Compound  Symmetry  Case  Functional  Spin-wave stiffness by linear response [meV Å²]
ilmenite-type NiMnO3  R-3  transition: Curie  r2SCAN linear response  928